Computed values

We ran r2SCAN+SOC on neutral Cu on the Zr site in CuSnZr in P31m, no. 157 (simulation box of 27 atoms) and found that its density of states within about 0.4 eV of the Fermi energy is 0.409 states/eV per atom.
When Co2Mn2TiZr in P-4m2, no. 115 ((2+2) SL) is calculated with DFT-r2SCAN (remark: doubtful), the density of states within about 0.4 eV of the Fermi energy is 0.761 states/eV per atom, the electron spin polarization in an energy window around E_F is -27.18 %, the arithmetic mean of the Voigt and Reuss shear moduli is 69.39 GPa, the Young's modulus (Voigt–Reuss–Hill average) is 172.9 GPa, the largest on-site spin moment is 3.027 μB and the ν_VRH is 0.246.
When InPd in Pm-3m, no. 221 is calculated with DFT-r2SCAN, the density of states within about 0.4 eV of the Fermi energy is 0.321 states/eV per atom, the arithmetic mean of the Voigt and Reuss shear moduli is 33.69 GPa, the Young's modulus (Voigt–Reuss–Hill average) is 93.20 GPa, the C11 is 153.9 GPa, the C12 is 122.4 GPa and the C44 is 55.71 GPa.
When NbPd2 in C2/m, no. 12 is calculated with DFT-PBEsol, the density of states within about 0.4 eV of the Fermi energy is 0.628 states/eV per atom.